First-principles data

crystal  space group  method  result
trigonal CdHfN2  P3m1, trigonal  PET-OMAD-S+D3(BJ) (machine-learned potential)  cell volume 52.35 Å³; number of atoms in the cell 4
rhombohedral MgAl2GeO6  R3, rhombohedral  MACE-MPA-0 (machine-learned potential)  unit cell volume (hexagonal axes) 280.1 Å³; number of formula units Z 3
tetragonal In3P2Sb  I-4m2, tetragonal  PET-OMAD-S (machine-learned potential)  unit cell volume 338.6 Å³; number of atoms in the cell 12
tetragonal AuMg4  I4/mmm, tetragonal  HISS  volume of the unit cell (Z = 2) 205.1 Å³